{"compound": "SrGeTeO₆ (11-20) surface", "space_group": "P312", "system": "outermost layer 2 O, subsurface O, from the bulk band edges", "method": "r2SCAN", "VBM depth below vacuum [eV]": 8.03}
{"compound": "Ba₄B₂ON₄ (100) surface", "space_group": "Cmce", "system": "outermost layer Ba, subsurface BN₂, from the bulk band edges", "method": "r2SCAN", "VBM depth below vacuum [eV]": 3.06}